DFT results

GFN1-xTB (tight binding) predicts that β-titanium has a cell volume (2 atoms) of 35.49 Å³ and a volume per atom of 17.75 Å³.